First-principles data

With MACE-MPA-0 (machine-learned potential), we obtain for HfGeO4 (space group Cmmm) (+3% biaxial strain in the (001) plane, other dimensions held) a wavenumber of the lowest-lying optical phonon at the Brillouin zone centre (negative if imaginary) of 131.8 cm^-1.
With r²SCAN+rVV10, we obtain for Fe(110) [Im-3m] grown on HoHg(110) [Pm-3m] an ideal work of separation (W_sep) of 2.96 J/m^2, a shortest nearest-neighbour distance across the interface of 2.54 Å and a ΔΦ (Fe relative to HoHg) of 0.82 eV.
With r²SCAN+D3(BJ), we obtain for Ti3TeS5 (space group Cm) a G_VRH of 23.61 GPa, a Young's modulus (Voigt–Reuss–Hill average) of 59.24 GPa, a maximum zone-centre vibrational frequency of the computational cell of 401.0 cm^-1 and a Poisson's ratio (Hill) of 0.255.
With r²SCAN, we obtain for the (001) surface of Zn16GeSi7O32 (space group Cm) a specific surface energy of 0.98 J/m^2.
Calculations on α-sodium aluminum hexahydride with HSE06 yield a calculated minimum direct band gap of 4.00 eV and a calculated E_g (with SOC) of 4.00 eV.
Calculations on Sn2HfSiO8 (space group Pmmn) with PBEsol yield a formation energy per atom of -2.36 eV per atom.
With r²SCAN+rVV10, we obtain for C6H4BrHgNO2 (space group C2/c) a m*_DOS,h of 6.6 m0, an effective DOS N_v (T = 300 K) of 4.2e+20 cm^-3 and a valence-band separation E_v1 − E_v2 of 0.00 eV.
Calculations on K2AgMgBr5 (space group Cmc21) with r²SCAN+rVV10 yield an electron effective mass of 0.40 m0.
With r²SCAN, we obtain for Ca5Au5Zn2 (space group C2/m) a N(E_F) of 0.50 per eV per atom.
With PBEsol, we obtain for CoCr2 (space group Fd-3m) (fixed Cr2Ru cell) a density of states within about 0.2 eV of the Fermi energy of 1.109 states/eV per atom, a spin polarization ratio near the Fermi energy of -0.86 % and a largest local magnetic moment (spin contribution) of 0.718 μB.
Calculations on La2Zn6Ge3 (space group P-62m) with r²SCAN+SOC (remark: The undoped crystal's own electrons and holes change the coefficient by 10 μV/K or more up to 10²⁰ per cm³ at 300 K, up to 10²⁰ at 600 K and up to 10²¹ at 900 K, and the second set's often at heavier doping and lower temperature too. Those values, of which some even have their sign reversed, hang on the overlap, and on giving electrons and holes the same relaxation time. r2SCAN can close a real gap. HSE06 gives these bands no gap) yield a ratio of a-axis electrical conductivity to relaxation time at 300 K without doping of 33 ×10¹⁸ per Ω m s, a ratio of a-axis electrical conductivity to relaxation time at 600 K without doping of 36 ×10¹⁸ per Ω m s, a ratio of a-axis electrical conductivity to relaxation time at 900 K without doping of 41 ×10¹⁸ per Ω m s, a relaxation-time-normalized electrical conductivity of the undoped crystal parallel to the c axis at 300 K of 51 ×10¹⁸ per Ω m s, a relaxation-time-normalized electrical conductivity of the undoped crystal parallel to the c axis at 600 K of 57 ×10¹⁸ per Ω m s and a relaxation-time-normalized electrical conductivity of the undoped crystal parallel to the c axis at 900 K of 65 ×10¹⁸ per Ω m s.
With r²SCAN+U, we obtain for PuYNa2O6 (space group R3) a largest local spin moment inside an integration sphere of 1.25 μB.
Calculations on Ti on Ta's site in Sr4Ta2O9 (space group P63/m) with r²SCAN with HSE06 band edges yield a number of unpaired electrons in the +1 charge state of 0.00, a number of unpaired electrons in the -1 charge state of 0.00 and a number of unpaired electrons in the -2 charge state of 1.
Calculations on Ti16Si31As (space group C2) with r²SCAN yield an incompressibility of 148 GPa.
With r²SCAN+DMFT at 600 K with a fixed double counting, paramagnetic, we obtain for CaCu5-type Ni5Y (double counting: fixed, kelvin: 600) a charge gap of the paramagnetic DMFT solution of 0.0 eV, a largest long-lived local moment along one axis in paramagnetic DMFT of 0.15 μB and a maximum DMFT instantaneous local moment √⟨m_z²⟩ of 1.01 μB. Experimentally, Ni5Y (Haucke compound, P6/mmm) has a band gap of 0 eV (a metal, no gap).
Calculations on K2Mn3V2O11C (space group P6_3/m) (T = 300 K) with r²SCAN+U yield an a-axis lattice thermal conductivity of 2.3 W m⁻¹ K⁻¹, a lattice thermal conductivity along the b axis of 2.3 W m⁻¹ K⁻¹ and a κ_lat (c axis) of 2.4 W m⁻¹ K⁻¹.